{"formula": "hexagonal HfPdIn", "sg": "No. 189", "xc": "r2SCAN", "In 5p orbital occupancy per atom": 2.4, "centre of gravity of the occupied In 5p states with respect to the Fermi energy [eV]": -3.15}
{"formula": "LaRuIrP2", "sg": "P4/nmm", "xc": "r2SCAN", "Ir 5d orbital occupancy per atom": 7.9, "centre of gravity of the occupied Ir 5d states with respect to the Fermi energy [eV]": -3.59, "P 3p orbital occupancy per atom": 3.4, "centre of gravity of the occupied P 3p states with respect to the Fermi energy [eV]": -4.82}
{"formula": "tetragonal NbV₅Sb₂", "sg": "No. 115", "xc": "r2SCAN", "Sb 5p orbital occupancy per atom": 3.6, "centre of gravity of the occupied Sb 5p states with respect to the Fermi energy [eV]": -4.42}
{"formula": "monoclinic RaCaCl₄", "sg": "No. 13", "xc": "r2SCAN+rVV10", "Cl 3p orbital occupancy per atom": 5.8, "DOS-weighted average of E − E_VBM over occupied Cl 3p states [eV]": -1.06}
{"formula": "rhombohedral RbScGa₂Cl₆", "sg": "No. 146", "xc": "r2SCAN+rVV10", "Cl 3p orbital occupancy per atom": 5.5, "DOS-weighted average of E − E_VBM over occupied Cl 3p states [eV]": -2.57}
{"formula": "monoclinic C₉H₅ClFNO₂S", "sg": "No. 14", "xc": "r2SCAN+rVV10", "F 2p orbital occupancy per atom": 5.3, "DOS-weighted average of E − E_VBM over occupied F 2p states [eV]": -5.88}
{"formula": "triclinic C₂₈H₂₈CdCl₂N₈", "sg": "No. 2", "xc": "r2SCAN+rVV10", "H 1s orbital occupancy per atom": 0.7, "DOS-weighted average of E − E_VBM over occupied H 1s states [eV]": -5.81, "Cl 3p orbital occupancy per atom": 5.7, "DOS-weighted average of E − E_VBM over occupied Cl 3p states [eV]": -0.64}
{"formula": "tetragonal Zn₅Ga₈Al", "sg": "No. 82", "xc": "r2SCAN", "Zn 3d orbital occupancy per atom": 10, "centre of gravity of the occupied Zn 3d states with respect to the Fermi energy [eV]": -7.83, "Ga 4s orbital occupancy per atom": 1.2, "centre of gravity of the occupied Ga 4s states with respect to the Fermi energy [eV]": -6.33, "Ga 4p orbital occupancy per atom": 2.4, "centre of gravity of the occupied Ga 4p states with respect to the Fermi energy [eV]": -3.93}
{"formula": "hexagonal Ba₂IrGa₃", "sg": "No. 194", "xc": "r2SCAN", "Ba 5p orbital occupancy per atom": 5.9, "centre of gravity of the occupied Ba 5p states with respect to the Fermi energy [eV]": -13.78, "Ir 5d orbital occupancy per atom": 8.2, "centre of gravity of the occupied Ir 5d states with respect to the Fermi energy [eV]": -2.28, "Ga 4s orbital occupancy per atom": 1.3, "centre of gravity of the occupied Ga 4s states with respect to the Fermi energy [eV]": -5.93}
{"formula": "monoclinic Na₂CdPdF₆", "sg": "No. 14", "xc": "r2SCAN", "Cd 4d orbital occupancy per atom": 9.9, "DOS-weighted average of E − E_VBM over occupied Cd 4d states [eV]": -6.53, "Pd 4d orbital occupancy per atom": 8.4, "DOS-weighted average of E − E_VBM over occupied Pd 4d states [eV]": -1.17, "F 2p orbital occupancy per atom": 5.7, "DOS-weighted average of E − E_VBM over occupied F 2p states [eV]": -3.62}
{"formula": "monoclinic RbCdMnBr₅", "sg": "No. 15", "xc": "r2SCAN+U+rVV10", "Br 4p orbital occupancy per atom": 5.7, "DOS-weighted average of E − E_VBM over occupied Br 4p states [eV]": -1.41}
{"formula": "orthorhombic CaLa₂PdIn₃Ge₂", "sg": "No. 38", "xc": "r2SCAN", "Ge 4p orbital occupancy per atom": 3.0, "centre of gravity of the occupied Ge 4p states with respect to the Fermi energy [eV]": -2.38}
{"formula": "orthorhombic PuCl₄", "sg": "No. 65", "xc": "r2SCAN+rVV10", "Pu 6d orbital occupancy per atom": 2.1, "Pu 5f orbital occupancy per atom": 5.0, "DOS-weighted average of E − E_VBM over occupied Pu 5f states [eV]": -1.12, "Cl 3p orbital occupancy per atom": 5.2, "DOS-weighted average of E − E_VBM over occupied Cl 3p states [eV]": -2.03}
{"formula": "monoclinic Bi₁₂NiO₂₀", "sg": "No. 5", "xc": "r2SCAN+U", "O 2p orbital occupancy per atom": 5.0, "DOS-weighted average of E − E_VBM over occupied O 2p states [eV]": -2.55}
{"formula": "Li3Nb6O11", "sg": "P-3m1", "xc": "r2SCAN", "Nb 4d orbital occupancy per atom": 3.2, "centre of gravity of the occupied Nb 4d states with respect to the Fermi energy [eV]": -3.94, "O 2p orbital occupancy per atom": 4.9, "centre of gravity of the occupied O 2p states with respect to the Fermi energy [eV]": -4.98}
{"formula": "CsSbClF3", "sg": "I-42m", "xc": "r2SCAN", "Cs 5p orbital occupancy per atom": 6.0, "DOS-weighted average of E − E_VBM over occupied Cs 5p states [eV]": -6.45, "Sb 5s orbital occupancy per atom": 1.7, "DOS-weighted average of E − E_VBM over occupied Sb 5s states [eV]": -6.05, "Sb 5p orbital occupancy per atom": 1.2, "DOS-weighted average of E − E_VBM over occupied Sb 5p states [eV]": -4.14}
{"formula": "rhombohedral Sc₄Ni₂PtZn", "sg": "No. 166", "xc": "r2SCAN", "Sc 3d orbital occupancy per atom": 2.0, "centre of gravity of the occupied Sc 3d states with respect to the Fermi energy [eV]": -2.26, "Ni 3d orbital occupancy per atom": 8.9, "centre of gravity of the occupied Ni 3d states with respect to the Fermi energy [eV]": -2.07, "Pt 5d orbital occupancy per atom": 9.0, "centre of gravity of the occupied Pt 5d states with respect to the Fermi energy [eV]": -4.20}
{"formula": "Y4CoSb", "sg": "P21/m", "xc": "r2SCAN", "Y 4d orbital occupancy per atom": 2.1, "centre of gravity of the occupied Y 4d states with respect to the Fermi energy [eV]": -1.48, "Co 3d orbital occupancy per atom": 7.9, "centre of gravity of the occupied Co 3d states with respect to the Fermi energy [eV]": -1.68, "Sb 5s orbital occupancy per atom": 1.5, "centre of gravity of the occupied Sb 5s states with respect to the Fermi energy [eV]": -9.66}
{"formula": "tetragonal FeNi₁₂Ga₃", "sg": "No. 123", "xc": "r2SCAN", "Ga 4p orbital occupancy per atom": 2.5, "centre of gravity of the occupied Ga 4p states with respect to the Fermi energy [eV]": -4.37}
{"formula": "hexagonal Y₆PtSn₂", "sg": "No. 189", "xc": "r2SCAN", "Y 4d orbital occupancy per atom": 2.0, "centre of gravity of the occupied Y 4d states with respect to the Fermi energy [eV]": -1.59, "Pt 5d orbital occupancy per atom": 8.9, "centre of gravity of the occupied Pt 5d states with respect to the Fermi energy [eV]": -3.56, "Sn 5s orbital occupancy per atom": 1.4, "centre of gravity of the occupied Sn 5s states with respect to the Fermi energy [eV]": -7.37}
{"formula": "rhombohedral CsYTeSe", "sg": "No. 160", "xc": "r2SCAN+rVV10", "Cs 5p orbital occupancy per atom": 6.0, "DOS-weighted average of E − E_VBM over occupied Cs 5p states [eV]": -8.87, "Y 4d orbital occupancy per atom": 1.8, "Te 5s orbital occupancy per atom": 1.7, "DOS-weighted average of E − E_VBM over occupied Te 5s states [eV]": -10.07, "Te 5p orbital occupancy per atom": 4.9}
{"formula": "cubic HfNiIrAl", "sg": "No. 216", "xc": "r2SCAN", "Hf 5d orbital occupancy per atom": 3.1, "centre of gravity of the occupied Hf 5d states with respect to the Fermi energy [eV]": -3.50, "Ni 3d orbital occupancy per atom": 8.8, "centre of gravity of the occupied Ni 3d states with respect to the Fermi energy [eV]": -2.57, "Ir 5d orbital occupancy per atom": 8.0, "centre of gravity of the occupied Ir 5d states with respect to the Fermi energy [eV]": -3.62}
{"formula": "RuIrZnGa", "sg": "F-43m", "xc": "r2SCAN", "Ru 4d orbital occupancy per atom": 7.6, "centre of gravity of the occupied Ru 4d states with respect to the Fermi energy [eV]": -1.84, "Ir 5d orbital occupancy per atom": 8.2, "centre of gravity of the occupied Ir 5d states with respect to the Fermi energy [eV]": -2.58, "Zn 3d orbital occupancy per atom": 9.9, "centre of gravity of the occupied Zn 3d states with respect to the Fermi energy [eV]": -7.02}
{"formula": "monoclinic NiPt₂Te₆", "sg": "No. 12", "xc": "r2SCAN+rVV10", "Te 5p orbital occupancy per atom": 4.2, "centre of gravity of the occupied Te 5p states with respect to the Fermi energy [eV]": -3.50}